r2SCAN meta-GGA predicts that Ru4Ir6Sb11Te9 in P1 has a ρ of 9.93 g/cm^3, a formation energy with respect to competing phases of 64 meV atom⁻¹, a cohesive energy per atom of 4.25 eV atom⁻¹ and a DOS at the Fermi level of 0.15 per eV per atom.